In2SeS2 (space group P61) | HSE | ΔH_f: -0.66 eV per atom
Hf2VPt (space group Fm-3m) | GGA-PBEsol | ΔH_f: -0.44 eV per atom
Y5RuBi2 (space group Pnma) | r²SCAN+rVV10 | ΔH_f: -0.74 eV per atom
benitoite (BaTiSi3O9) | r²SCAN+rVV10 | ΔH_f: -3.24 eV per atom
ZrTa2N4 (space group Cmcm) | r²SCAN | ΔH_f: -1.44 eV per atom
Hf2CS (space group R-3m) | GGA-PBEsol | ΔH_f: -1.35 eV per atom
Hf4Cu2In5 (space group P2/m) | r²SCAN | ΔH_f: -0.23 eV per atom
YRu2Si2 (space group I4/mmm) | r²SCAN+rVV10 | ΔH_f: -0.97 eV per atom
HgHCl (space group P1) | rVV10 | ΔH_f: -0.37 eV per atom
KAgThCl6 (space group P-31c) | r²SCAN+rVV10 | ΔH_f: -2.07 eV per atom
Nb2Si3C5 (space group I-4m2) | GGA-PBEsol | ΔH_f: 0.02 eV per atom
LaSbS2F2 (space group Pmn21) | HSE06+D3(BJ) | ΔH_f: -2.34 eV per atom